First-principles data

Rh2Si (No. 62)
functional: rVV10
volume of the conventional unit cell: 165.1 Å³
number of atoms in the cell: 12

CoNiAg2 (P-6m2)
functional: DFT (r2SCAN)
conventional cell volume (Z = 2): 113.2 Å³

SrBi2O6 (No. 162)
functional: DFT (r2SCAN)
conventional cell volume: 144.3 Å³
number of formula units Z: 1
volume per atom: 16.03 Å³

hawleyite (cadmium sulfide)
functional: MACE-MPA-0 (machine-learned potential)
cell volume V: 210.5 Å³
number of formula units Z: 4

Ta2VSi6 (C222)
functional: MACE-MPA-0 (machine-learned potential)
volume of the unit cell: 251.4 Å³
number of formula units Z: 2
volume per atom: 13.97 Å³

BaHfAsPO8 (No. 8)
functional: PET-OMat-S (machine-learned potential)
volume of the conventional unit cell: 384.2 Å³
number of formula units Z: 2

SnGe5Se3S3 (Cm)
functional: DFT (PBEsol)
unit cell volume (24 atoms): 507.6 Å³

LuAlTa2O8 (No. 65)
functional: hybrid DFT (HSE06)
cell volume V: 276.7 Å³
number of atoms in the cell: 24